First-principles data

Formula, Space group, Case, Method, Result
F8MoPb2Rb, #10, -, r²SCAN+U, distance to the next valence band of its spin 0.00 eV
BiGeTe3, #162, mobile electrons, HSE06+SOC, highest power factor over relaxation time (300 K) 3.8 ×10¹⁰ W/(m K² s); highest power factor over relaxation time (600 K) 14 ×10¹⁰ W/(m K² s); highest power factor over relaxation time (900 K) 26 ×10¹⁰ W/(m K² s)